Hf2RhZn (P4/mmm) / r2SCAN / field gradient Vzz (Zn) -1.29 ×10²¹ V/m² / field gradient's asymmetry (Zn) 0.00 / quadrupole coupling size (Zn) 3.80 MHz / highest NQR line (Zn) 1.14 MHz
Ca2Au6Ge (Fm-3m) / r2SCAN / field gradient Vzz (Ca) 0.00 ×10²¹ V/m² / field gradient Vzz (Ge) 0.00 ×10²¹ V/m²
MgRh₄Sn₃Sr₂ (P4̄m2) / r2SCAN / field gradient Vzz (Sr) 1.37 ×10²¹ V/m² / field gradient's asymmetry (Sr) 0.70 / quadrupole coupling size (Sr) 10.1 MHz / highest NQR line (Sr) 1.62 MHz / field gradient Vzz (Mg) 0.67 ×10²¹ V/m² / field gradient's asymmetry (Mg) 0.00
AgO₉P₃ (C222₁) / r2SCAN / field gradient Vzz (Ag) 1.03 ×10²¹ V/m² / field gradient's asymmetry (Ag) 0.19
CuGa₂LaRh (P4/nmm) / r2SCAN / field gradient Vzz (Cu) 1.80 ×10²¹ V/m² / field gradient's asymmetry (Cu) 0.00 / quadrupole coupling size (Cu) 9.57 MHz / highest NQR line (Cu) 4.78 MHz
BaGeLa (Cmcm) / r2SCAN / field gradient Vzz (La) 28.2 ×10²¹ V/m² / field gradient's asymmetry (La) 0.19 / quadrupole coupling size (La) 140 MHz
AuGdSeSrTe₂ (Cmcm) / r²SCAN+rVV10 / field gradient Vzz (Sr) -1.55 ×10²¹ V/m² / field gradient's asymmetry (Sr) 0.18 / quadrupole coupling size (Sr) 11.4 MHz / highest NQR line (Sr) 1.90 MHz / field gradient Vzz (Gd) -4.26 ×10²¹ V/m² / field gradient's asymmetry (Gd) 0.45
AgSi₄Zr₄ (C2/m) / r2SCAN / field gradient Vzz (Ag) -4.02 ×10²¹ V/m² / field gradient's asymmetry (Ag) 0.03
AcPuO4(OH)2 (P-1) / r²SCAN+U / field gradient Vzz (Ac) 31.0 ×10²¹ V/m² / field gradient's asymmetry (Ac) 0.63 / field gradient Vzz (H) 3.67 ×10²¹ V/m² / field gradient's asymmetry (H) 0.04 / quadrupole coupling size (H) 0.254 MHz / highest NQR line (H) 0.193 MHz
scheelite scandium orthovanadate / r2SCAN / field gradient Vzz (Sc) -0.62 ×10²¹ V/m² / field gradient's asymmetry (Sc) 0.00 / quadrupole coupling size (Sc) 3.29 MHz / highest NQR line (Sc) 0.705 MHz / field gradient Vzz (V) 6.65 ×10²¹ V/m² / field gradient's asymmetry (V) 0.00
β-cobalt(II) pyroarsenate / r²SCAN+U / field gradient Vzz (Co) -8.85 ×10²¹ V/m² / field gradient's asymmetry (Co) 0.86 / quadrupole coupling size (Co) 89.9 MHz / highest NQR line (Co) 17.7 MHz / field gradient Vzz (As) 15.9 ×10²¹ V/m² / field gradient's asymmetry (As) 0.02
CF₂TbY (P3m1) / r2SCAN / field gradient Vzz (C) 0.049 ×10²¹ V/m² / field gradient's asymmetry (C) 0.00